Simulation summary

Task: estimate the r2SCAN with HSE06 band edges result for S on Cd's site in CdZn3S4 in P-43m (in the growth that favours it most).
Answer: formation energy with Fermi level at valence band top (charge +3) 1.35 eV, formation energy with Fermi level at valence band top (charge +2) 1.14 eV, formation energy with Fermi level at valence band top (charge +1) 1.40 eV, formation energy with Fermi level at valence band top (charge 0) 2.27 eV, formation energy with Fermi level at valence band top (charge -1) 4.20 eV and formation energy with Fermi level at valence band top (charge -2) 6.20 eV

Q: What does r2SCAN+U give for K$_3$Co$_2$O$_4$ in C2/c?
A: The energy above hull is 12 meV/atom and the density is 3.38 g/cm³.